DFT results

With HSE06+SOC, we obtain for n-type carriers in anti-Ruddlesden-Popper Na4OI2 a S (900 K, doping 1e+18 cm⁻³) of -478 uV/K, a S (900 K, doping 1e+19 cm⁻³) of -283 uV/K and a S (900 K, doping 1e+20 cm⁻³) of -114 uV/K.
With r²SCAN+SOC, we obtain for electrons in BaH2TeO2F4 in Pmn21 (remark: The electrons are so heavy that they may hop rather than move in bands, which the calculation assumes) a S (900 K, doping 1e+18 cm⁻³) of -818 uV/K, a S (900 K, doping 1e+19 cm⁻³) of -620 uV/K, a S (900 K, doping 1e+20 cm⁻³) of -421 uV/K and a S (900 K, doping 1e+21 cm⁻³) of -219 uV/K.
Calculations on valence-band holes in O1 Sr1 Te1 Zn1 in P63mc, no. 186 with r²SCAN+SOC yield a S (900 K, doping 1e+18 cm⁻³) of 578 uV/K, a S (900 K, doping 1e+19 cm⁻³) of 381 uV/K, a S (900 K, doping 1e+20 cm⁻³) of 193 uV/K and a S (900 K, doping 1e+21 cm⁻³) of 70 uV/K.
With r²SCAN+SOC, we obtain for holes in La2GeMoO8 in I-4 (remark: The holes are so heavy that they may hop rather than move in bands, which the calculation assumes) a S (900 K, doping 1e+18 cm⁻³) of 866 uV/K, a S (900 K, doping 1e+19 cm⁻³) of 668 uV/K, a S (900 K, doping 1e+20 cm⁻³) of 470 uV/K and a S (900 K, doping 1e+21 cm⁻³) of 271 uV/K.
Calculations on n-type carriers in Ba3 Ca1 Se4 in Cmmm, no. 65 with r²SCAN+SOC yield a S (900 K, doping 1e+18 cm⁻³) of -640 uV/K, a S (900 K, doping 1e+19 cm⁻³) of -442 uV/K, a S (900 K, doping 1e+20 cm⁻³) of -250 uV/K and a S (900 K, doping 1e+21 cm⁻³) of -93 uV/K.
Calculations on n-type carriers in Ge2 N6 Sr5 in C2/c, no. 15 with HSE06+SOC yield a S (900 K, doping 1e+18 cm⁻³) of -483 uV/K, a S (900 K, doping 1e+19 cm⁻³) of -288 uV/K and a S (900 K, doping 1e+20 cm⁻³) of -115 uV/K.
Calculations on n-type carriers in Al(OH)2Cl·2H2O in C2/c, no. 15 with HSE06+SOC yield a S (900 K, doping 1e+18 cm⁻³) of -544 uV/K, a S (900 K, doping 1e+19 cm⁻³) of -347 uV/K and a S (900 K, doping 1e+20 cm⁻³) of -164 uV/K.
Calculations on valence-band holes in O7 Pb3 Ti2 in I4/mmm, no. 139 with HSE06+SOC yield a S (900 K, doping 1e+18 cm⁻³) of 648 uV/K, a S (900 K, doping 1e+19 cm⁻³) of 450 uV/K, a S (900 K, doping 1e+20 cm⁻³) of 254 uV/K and a S (900 K, doping 1e+21 cm⁻³) of 97 uV/K.
Calculations on n-type carriers in Fe1 P3 in P-1, no. 2 with r²SCAN+SOC (remark: The undoped crystal's own electrons and holes change the coefficient by 10 μV/K or more up to 10¹⁸ per cm³ at 600 K and up to 10¹⁹ at 900 K, and the second set's often at heavier doping and lower temperature too. Those values hang on the gap, and on giving electrons and holes the same relaxation time. r2SCAN usually makes a gap too narrow) yield a S (900 K, doping 1e+18 cm⁻³) of -198 uV/K, a S (900 K, doping 1e+19 cm⁻³) of -477 uV/K, a S (900 K, doping 1e+20 cm⁻³) of -372 uV/K and a S (900 K, doping 1e+21 cm⁻³) of -180 uV/K.
Calculations on n-type carriers in O22 Si4 Sr4 Ti5 in C2/m, no. 12 with r²SCAN+SOC yield a S (900 K, doping 1e+18 cm⁻³) of -622 uV/K, a S (900 K, doping 1e+19 cm⁻³) of -424 uV/K, a S (900 K, doping 1e+20 cm⁻³) of -226 uV/K and a S (900 K, doping 1e+21 cm⁻³) of -57 uV/K.
Calculations on electrons in Rb2PtI6 in Fm-3m with r²SCAN+SOC (remark: The undoped crystal's own electrons and holes change the coefficient by 10 μV/K or more up to 10¹⁹ per cm³ at 600 K and up to 10¹⁹ at 900 K, and the second set's often at heavier doping and lower temperature too. Those values hang on the gap, and on giving electrons and holes the same relaxation time. r2SCAN usually makes a gap too narrow. HSE06 gives these bands a gap of 0.91 eV) yield a S (900 K, doping 1e+18 cm⁻³) of -173 uV/K, a S (900 K, doping 1e+19 cm⁻³) of -221 uV/K, a S (900 K, doping 1e+20 cm⁻³) of -208 uV/K and a S (900 K, doping 1e+21 cm⁻³) of -62 uV/K.
With HSE06+SOC, we obtain for n-type carriers in H8 Li3 N4 Na1 in I-4, no. 82 a S (900 K, doping 1e+18 cm⁻³) of -563 uV/K, a S (900 K, doping 1e+19 cm⁻³) of -366 uV/K and a S (900 K, doping 1e+20 cm⁻³) of -180 uV/K.
With HSE06+SOC, we obtain for valence-band holes in omeiite (OsAs2) a S (900 K, doping 1e+18 cm⁻³) of 681 uV/K, a S (900 K, doping 1e+19 cm⁻³) of 568 uV/K, a S (900 K, doping 1e+20 cm⁻³) of 372 uV/K and a S (900 K, doping 1e+21 cm⁻³) of 185 uV/K.
With HSE06+SOC, we obtain for electrons in ScAlCO in P63mc a S (900 K, doping 1e+18 cm⁻³) of -738 uV/K, a S (900 K, doping 1e+19 cm⁻³) of -539 uV/K, a S (900 K, doping 1e+20 cm⁻³) of -343 uV/K and a S (900 K, doping 1e+21 cm⁻³) of -162 uV/K.
Calculations on valence-band holes in Al2 O12 Si4 in P-1, no. 2 with r²SCAN+SOC (remark: The holes are so heavy that they may hop rather than move in bands, which the calculation assumes) yield a S (900 K, doping 1e+18 cm⁻³) of 785 uV/K, a S (900 K, doping 1e+19 cm⁻³) of 586 uV/K, a S (900 K, doping 1e+20 cm⁻³) of 387 uV/K and a S (900 K, doping 1e+21 cm⁻³) of 180 uV/K.
With HSE06+SOC, we obtain for n-type carriers in Be2 Mg1 P2 in P-3m1, no. 164 a S (900 K, doping 1e+18 cm⁻³) of -547 uV/K, a S (900 K, doping 1e+19 cm⁻³) of -351 uV/K and a S (900 K, doping 1e+20 cm⁻³) of -167 uV/K.
Calculations on valence-band holes in Cu2 Mg1 S2 in P-3m1, no. 164 with r²SCAN+SOC yield a S (900 K, doping 1e+18 cm⁻³) of 756 uV/K, a S (900 K, doping 1e+19 cm⁻³) of 560 uV/K, a S (900 K, doping 1e+20 cm⁻³) of 365 uV/K and a S (900 K, doping 1e+21 cm⁻³) of 194 uV/K.
With r²SCAN+SOC, we obtain for valence-band holes in Hg2 Mg3 Se5 in I-4m2, no. 119 (remark: The undoped crystal's own electrons and holes change the coefficient by 10 μV/K or more up to 10¹⁸ per cm³ at 900 K, and the second set's often at heavier doping and lower temperature too. Those values hang on the gap, and on giving electrons and holes the same relaxation time. r2SCAN usually makes a gap too narrow. HSE06 gives these bands a gap of 1.35 eV) a S (900 K, doping 1e+18 cm⁻³) of 584 uV/K, a S (900 K, doping 1e+19 cm⁻³) of 493 uV/K, a S (900 K, doping 1e+20 cm⁻³) of 298 uV/K and a S (900 K, doping 1e+21 cm⁻³) of 110 uV/K.
With HSE06+SOC, we obtain for electrons in BaCa4Te5 in C2/m a S (900 K, doping 1e+18 cm⁻³) of -623 uV/K, a S (900 K, doping 1e+19 cm⁻³) of -426 uV/K, a S (900 K, doping 1e+20 cm⁻³) of -233 uV/K and a S (900 K, doping 1e+21 cm⁻³) of -71 uV/K.
Calculations on valence-band holes in potassium orthonitrate in Pnma, no. 62 with HSE06+SOC (remark: The holes are so heavy that they may hop rather than move in bands, which the calculation assumes) yield a S (900 K, doping 1e+18 cm⁻³) of 894 uV/K, a S (900 K, doping 1e+19 cm⁻³) of 696 uV/K, a S (900 K, doping 1e+20 cm⁻³) of 498 uV/K and a S (900 K, doping 1e+21 cm⁻³) of 298 uV/K.
Calculations on n-type carriers in alpha-strontium metagermanate with HSE06+SOC yield a S (900 K, doping 1e+18 cm⁻³) of -533 uV/K, a S (900 K, doping 1e+19 cm⁻³) of -336 uV/K and a S (900 K, doping 1e+20 cm⁻³) of -155 uV/K.
With r²SCAN+SOC, we obtain for n-type carriers in Al1 Cu1 S4 Sn1 in Imma, no. 74 (remark: The undoped crystal's own electrons and holes change the coefficient by 10 μV/K or more up to 10¹⁹ per cm³ at 900 K, and the second set's often at heavier doping and lower temperature too. Those values hang on the gap, and on giving electrons and holes the same relaxation time. r2SCAN usually makes a gap too narrow. HSE06 gives these bands a gap of 1.46 eV) a S (900 K, doping 1e+18 cm⁻³) of -286 uV/K, a S (900 K, doping 1e+19 cm⁻³) of -424 uV/K, a S (900 K, doping 1e+20 cm⁻³) of -254 uV/K and a S (900 K, doping 1e+21 cm⁻³) of -87 uV/K.
Calculations on valence-band holes in Se3 Si2 Te1 in Cm, no. 8 with r²SCAN+SOC yield a S (900 K, doping 1e+18 cm⁻³) of 738 uV/K, a S (900 K, doping 1e+19 cm⁻³) of 540 uV/K, a S (900 K, doping 1e+20 cm⁻³) of 342 uV/K and a S (900 K, doping 1e+21 cm⁻³) of 147 uV/K.
Calculations on valence-band holes in Ba2 O10 P2 U1 in P-1, no. 2 with r²SCAN+SOC (remark: The holes are so heavy that they may hop rather than move in bands, which the calculation assumes) yield a S (900 K, doping 1e+18 cm⁻³) of 785 uV/K, a S (900 K, doping 1e+19 cm⁻³) of 587 uV/K, a S (900 K, doping 1e+20 cm⁻³) of 388 uV/K and a S (900 K, doping 1e+21 cm⁻³) of 191 uV/K.
Calculations on holes in YbZnPb in P63mc with r²SCAN+SOC (remark: The undoped crystal's own electrons and holes change the coefficient by 10 μV/K or more up to 10²¹ per cm³ at 300 K, up to 10²¹ at 600 K and up to 10²¹ at 900 K, and the second set's often at heavier doping and lower temperature too. Those values, of which some even have their sign reversed, hang on the overlap, and on giving electrons and holes the same relaxation time. r2SCAN can close a real gap) yield a S (900 K, doping 1e+18 cm⁻³) of -69 uV/K, a S (900 K, doping 1e+19 cm⁻³) of -69 uV/K, a S (900 K, doping 1e+20 cm⁻³) of -70 uV/K and a S (900 K, doping 1e+21 cm⁻³) of -75 uV/K.
With r²SCAN+SOC, we obtain for electrons in Ba3SrGe2O8 in P-3m1 a S (900 K, doping 1e+18 cm⁻³) of -522 uV/K, a S (900 K, doping 1e+19 cm⁻³) of -325 uV/K and a S (900 K, doping 1e+20 cm⁻³) of -147 uV/K.
With r²SCAN+SOC, we obtain for valence-band holes in Ag1 N2 P1 in I-42d, no. 122 a S (900 K, doping 1e+18 cm⁻³) of 834 uV/K, a S (900 K, doping 1e+19 cm⁻³) of 635 uV/K, a S (900 K, doping 1e+20 cm⁻³) of 438 uV/K and a S (900 K, doping 1e+21 cm⁻³) of 250 uV/K.
With r²SCAN+SOC, we obtain for holes in SrZrTeO6 in P-31c a S (900 K, doping 1e+18 cm⁻³) of 849 uV/K, a S (900 K, doping 1e+19 cm⁻³) of 651 uV/K, a S (900 K, doping 1e+20 cm⁻³) of 452 uV/K and a S (900 K, doping 1e+21 cm⁻³) of 256 uV/K.
With r²SCAN+SOC, we obtain for n-type carriers in rubidium hexafluorobismuthate in R-3, no. 148 a S (900 K, doping 1e+18 cm⁻³) of -664 uV/K, a S (900 K, doping 1e+19 cm⁻³) of -466 uV/K, a S (900 K, doping 1e+20 cm⁻³) of -271 uV/K and a S (900 K, doping 1e+21 cm⁻³) of -99 uV/K.
Calculations on n-type carriers in silver metagermanate in Cmc21, no. 36 with HSE06+SOC yield a S (900 K, doping 1e+18 cm⁻³) of -507 uV/K, a S (900 K, doping 1e+19 cm⁻³) of -313 uV/K and a S (900 K, doping 1e+20 cm⁻³) of -137 uV/K.
With r²SCAN+SOC, we obtain for electrons in TmP in Fm-3m (remark: The undoped crystal's own electrons and holes change the coefficient by 10 μV/K or more up to 10²⁰ per cm³ at 300 K, up to 10²¹ at 600 K and up to 10²¹ at 900 K, and the second set's often at heavier doping and lower temperature too. Those values hang on the overlap, and on giving electrons and holes the same relaxation time. r2SCAN can close a real gap. In the DFT code and without spin-orbit coupling, HSE06 gives these bands no gap) a S (900 K, doping 1e+18 cm⁻³) of -13 uV/K, a S (900 K, doping 1e+19 cm⁻³) of -14 uV/K, a S (900 K, doping 1e+20 cm⁻³) of -17 uV/K and a S (900 K, doping 1e+21 cm⁻³) of -35 uV/K.
With HSE06+SOC, we obtain for n-type carriers in triclinic Na4P4O12·4H2O a S (900 K, doping 1e+18 cm⁻³) of -557 uV/K, a S (900 K, doping 1e+19 cm⁻³) of -360 uV/K and a S (900 K, doping 1e+20 cm⁻³) of -174 uV/K.